## potassium pyrosulfate (K<sub>2</sub>S<sub>2</sub>O<sub>7</sub>) [C2/c]
r²SCAN results
minimum S–O interatomic distance: 1.44 Å
minimum K–O interatomic distance: 2.71 Å

## amorphous Te<sub>53</sub>Ge<sub>34</sub>Se<sub>13</sub>
r2SCAN+rVV10 results
remark: a learned potential made the glass
Born effective charge averaged over Ge atoms: 2.23 e
Born effective charge averaged over Se atoms: -1.94 e
Born effective charge averaged over Te atoms: -0.91 e

## Na3PbIn3Br8 [R-3m]
r2SCAN+rVV10 results
energy above the hull (EAH): 53 meV/atom
crystal binding energy relative to isolated atoms: 2.93 eV/atom
crystal density: 4.32 g cm⁻³
formation enthalpy with spin-orbit coupling: -1.153 eV/atom

## La<sub>4</sub>Si<sub>2</sub>O<sub>7</sub>Se<sub>3</sub> [I4<sub>1</sub>/amd]
r²SCAN results
energy above the hull (EAH): 0.0 meV/atom
crystal binding energy relative to isolated atoms: 6.44 eV/atom
crystal density: 5.71 g cm⁻³
measured: density = 5.753 g/cm³ (tetragonal, calculated from X-ray cell)

## CsPa<sub>2</sub>Cl<sub>8</sub> [P-1]
r2SCAN+rVV10 results
hole mass m<sub>h</sub> at 6° off the b-axis: 25 m₀

## TaNbVO<sub>6</sub> [P-31c]
r2SCAN+U results
AFM ordering temperature (T<sub>N</sub>): 14 K
mean-field transition temperature T<sub>MF</sub>: 23 K
paramagnetic Curie temperature θ<sub>p</sub>: -58 K
width of the magnon spectrum: 6.8 meV
speed of the fastest magnons: 4.3 km/s
minimum spin-wave velocity: 1.7 km/s

## tetragonal HfO<sub>2</sub>(100) on tetragonal Ag<sub>4</sub>SiO<sub>4</sub>(111)
r2SCAN+rVV10 results
separation work: 1.52 J m-2
shortest distance across the interface: 2.05 Å
interface dipole barrier: -0.90 eV

## SrIr<sub>2</sub>Sb<sub>2</sub> [P4/nmm], (100) surface plane
r²SCAN results
vacuum work function: 3.84 eV

## Cd<sub>3</sub>Se<sub>2</sub>Te [I-4m2]
PET-OMat-S (machine-learned potential) results
shear modulus (VRH average): 14.61 GPa
VRH Young's modulus: 39.18 GPa
VRH Poisson's ratio: 0.341
polycrystalline P-wave velocity: 3.349 km/s
aggregate shear-wave velocity V<sub>S</sub>: 1.646 km/s
Debye temperature derived from elastic moduli: 173.4 K

## CaLaN<sub>4</sub> [C2]
r²SCAN results
free-carrier plasma energy without interband screening: 4.89 eV
lowest unscreened intraband plasma energy over electric-field directions: 2.91 eV
energy of the lowest plasmon mode: 3.12 eV
width of the transparent region above the plasmon frequency: 0.12 eV
−ε′/ε″ (633 nm): 4.2
absorptance averaged over the solar spectrum in the opaque limit: 34 %

## AlZr on amorphous ZrO2
r2SCAN with HSE06 band edges results
remark: a learned potential made the glass; doubtful
hole Schottky barrier: 4.16 eV

## KPd<sub>2</sub>Se<sub>3</sub> [R-3m]
r2SCAN+rVV10 results
formation enthalpy: -0.68 eV/atom

## SrMg<sub>5</sub>Sb<sub>4</sub> [P-3m1], calculated at 300 K
r2SCAN+rVV10 results
a-axis phonon thermal conductivity κ<sub>ph</sub>: 1.5 W m-1 K-1
lattice thermal conductivity along the b axis: 1.5 W m-1 K-1
c-axis lattice thermal conductivity: 1.6 W m-1 K-1

## Nb<sub>3</sub>Rh [Pm-3n], V<sub>Nb</sub>[0] defect, Nb-rich conditions
r²SCAN results
formation energy: 3.06 eV

## V3Fe4Ga [Im-3m], double counting: fixed, bands: pbesol, kelvin: 600
PBEsol+DMFT at 600 K with a fixed double counting results
percentage of magnetic-ion-derived states at the poorer edge of the DMFT gap E<sub>g</sub>, reported as 0 if E<sub>g</sub> is zero or set by a wide band: 0.00 %

## alpha-sodium metavanadate [C2/c]
r²SCAN results
G: 20.6 GPa
modulus of elasticity in tension: 52.0 GPa
Poisson's ratio ν: 0.26
crystal density: 2.92 g cm⁻³
bulk modulus B: 33.3 GPa
universal anisotropy index A^U: 1.5
measured: density = 2.91 g/cm³ (α, monoclinic, single crystal, calculated from measured cell, X-ray density)